Task: estimate the DFT-LDA result for Ru2AlSn (space group No. 123) (remark: doubtful: it includes the strain energy of another functional's geometry).
Answer: energy of mixing from RuAl and RuSn in the Pm-3m structure 6.511 meV/atom